| crystal | space group | case | method | high-frequency dielectric constant used as input to AMSET |
|---|---|---|---|---|
| Mg$_{2}$SeS | R$\bar{3}$m, rhombohedral | temperature: 600, bands: hse06, carriers: electrons, doping: 19 | perturbation theory (r2SCAN) | 5.3 |